Calculated properties

- cubic InZnRh$_{2}$ [Fm$\bar{3}$m, no. 225]: DFT (PBEsol) lowest principal resistivity ρ$_{min}$ at 300 K (phonon scattering only) 3.58 μΩ cm, ratio of the resistivity along the least conductive direction to that along the most conductive 1.00, phonon contribution to the electrical resistivity at 77 K (Ziman formula) 0.61 μΩ cm, temperature coefficient of the phonon-limited resistivity at 300 K 0.355 % per K, Drude relaxation time at 300 K 44.5 fs, plasma frequency (PBEsol) 5.54 eV
- monoclinic WLiKO$_{4}$ [Cc, no. 9]: hybrid DFT (HSE06) theoretical E$_{g}$ (direct) 6.53 eV